Calculated properties

With r2SCAN+rVV10, we obtain for BaAgAuSb2 (space group P4/nmm) an interband ε2 (3 eV) of 14 and an interband ε2 (5 eV) of 7.1.

With DFT-r2SCAN, we obtain for Ca2IrIn3 (space group P63/mmc) an interband ε2 (0.5 eV) of 38, an interband ε2 (0.75 eV) of 26, an interband ε2 (1 eV) of 21, an interband ε2 (1.25 eV) of 18, an interband ε2 (1.5 eV) of 20 and an interband ε2 (2 eV) of 23.